Simulation summary

When Ni2CoSbO6 (space group P1) is calculated with r2SCAN+U, the principal EFG component V_zz at the Co site is 17.1 ×10²¹ V/m², the EFG asymmetry parameter η at the Co site is 0.03, the absolute value of eQV_zz/h at the cobalt nucleus is 174 MHz, the highest Co NQR frequency is 37.2 MHz, the principal EFG component V_zz at the Sb site is 5.91 ×10²¹ V/m² and the EFG asymmetry parameter η at the Sb site is 0.24.
We ran r2SCAN+U+rVV10 on Ni(NH3)4(NO2)2 (space group C2/m) and found that its principal EFG component V_zz at the Ni site is 4.33 ×10²¹ V/m², its EFG asymmetry parameter η at the Ni site is 0.04, its absolute value of eQV_zz/h at the nickel nucleus is 17.0 MHz and its highest Ni NQR frequency is 8.48 MHz.
When InRhI6 (space group C2) is calculated with r2SCAN+rVV10, the principal EFG component V_zz at the In site is 1.99 ×10²¹ V/m², the EFG asymmetry parameter η at the In site is 0.30, the absolute value of eQV_zz/h at the indium nucleus is 37.1 MHz, the highest In NQR frequency is 6.14 MHz, the principal EFG component V_zz at the Rh site is 1.24 ×10²¹ V/m² and the EFG asymmetry parameter η at the Rh site is 0.72.
When SrRu2GeP (space group I4mm) is calculated with r2SCAN, the principal EFG component V_zz at the P site is 4.14 ×10²¹ V/m² and the EFG asymmetry parameter η at the P site is 0.00.
When BiPdTe (space group P213) is calculated with r2SCAN+rVV10, the principal EFG component V_zz at the Bi site is 54.2 ×10²¹ V/m², the EFG asymmetry parameter η at the Bi site is 0.00, the absolute value of eQV_zz/h at the bismuth nucleus is 553 MHz, the highest Bi NQR frequency is 92.1 MHz, the principal EFG component V_zz at the Pd site is -0.74 ×10²¹ V/m² and the EFG asymmetry parameter η at the Pd site is 0.00.
We ran r2SCAN on YFePd6 (space group P4/mmm) and found that its principal EFG component V_zz at the Y site is -0.07 ×10²¹ V/m², its EFG asymmetry parameter η at the Y site is 0.00, its principal EFG component V_zz at the Fe site is -1.13 ×10²¹ V/m² and its EFG asymmetry parameter η at the Fe site is 0.00.
When SrCaMnGaO5 (space group C2) is calculated with r2SCAN+U, the principal EFG component V_zz at the Sr site is -2.99 ×10²¹ V/m², the EFG asymmetry parameter η at the Sr site is 0.97, the absolute value of eQV_zz/h at the strontium nucleus is 22.0 MHz, the highest Sr NQR frequency is 3.38 MHz, the principal EFG component V_zz at the Ca site is 1.71 ×10²¹ V/m² and the EFG asymmetry parameter η at the Ca site is 0.82.
When EuHAsO4 (space group P2/c) is calculated with r2SCAN, the principal EFG component V_zz at the Eu site is 8.88 ×10²¹ V/m², the EFG asymmetry parameter η at the Eu site is 0.54, the absolute value of eQV_zz/h at the europium nucleus is 194 MHz, the highest Eu NQR frequency is 55.3 MHz, the principal EFG component V_zz at the H site is 0.43 ×10²¹ V/m² and the EFG asymmetry parameter η at the H site is 0.99.
When Sc4NiRh2 (space group R-3m) is calculated with r2SCAN, the principal EFG component V_zz at the Rh site is -1.56 ×10²¹ V/m² and the EFG asymmetry parameter η at the Rh site is 0.00.
When Sr2YAg5S6 (space group C2/m) is calculated with r2SCAN, the principal EFG component V_zz at the Sr site is -1.43 ×10²¹ V/m², the EFG asymmetry parameter η at the Sr site is 0.82, the absolute value of eQV_zz/h at the strontium nucleus is 10.5 MHz, the highest Sr NQR frequency is 1.66 MHz, the principal EFG component V_zz at the Y site is 2.50 ×10²¹ V/m² and the EFG asymmetry parameter η at the Y site is 0.19.
When C14H15FN4O4 (space group P-1) is calculated with r2SCAN+rVV10, the principal EFG component V_zz at the F site is 28.6 ×10²¹ V/m² and the EFG asymmetry parameter η at the F site is 0.06.
We ran r2SCAN+rVV10 on Au2SeBr6 (space group C2/c) and found that its principal EFG component V_zz at the Se site is -3.79 ×10²¹ V/m² and its EFG asymmetry parameter η at the Se site is 1.
When CaB2S3O13 (space group P2_1/m) is calculated with r2SCAN, the principal EFG component V_zz at the Ca site is 2.26 ×10²¹ V/m², the EFG asymmetry parameter η at the Ca site is 0.41, the absolute value of eQV_zz/h at the calcium nucleus is 2.23 MHz, the highest Ca NQR frequency is 0.470 MHz, the principal EFG component V_zz at the B site is -0.76 ×10²¹ V/m² and the EFG asymmetry parameter η at the B site is 0.15.
When BaSrPd2As4 (space group Amm2) is calculated with r2SCAN, the principal EFG component V_zz at the Ba site is -1.33 ×10²¹ V/m², the EFG asymmetry parameter η at the Ba site is 0.52, the absolute value of eQV_zz/h at the barium nucleus is 7.60 MHz, the highest Ba NQR frequency is 3.96 MHz, the principal EFG component V_zz at the Sr site is 0.91 ×10²¹ V/m² and the EFG asymmetry parameter η at the Sr site is 0.68.
We ran r2SCAN on Ca2AgGe3 (space group Fmmm) and found that its principal EFG component V_zz at the Ag site is 11.0 ×10²¹ V/m² and its EFG asymmetry parameter η at the Ag site is 0.04.
We ran r2SCAN+U on FeZr2F11 (space group Ibam) and found that its principal EFG component V_zz at the Fe site is 9.99 ×10²¹ V/m², its EFG asymmetry parameter η at the Fe site is 0.35, its principal EFG component V_zz at the Zr site is -4.38 ×10²¹ V/m², its EFG asymmetry parameter η at the Zr site is 0.60, its absolute value of eQV_zz/h at the zirconium nucleus is 18.6 MHz and its highest Zr NQR frequency is 5.27 MHz.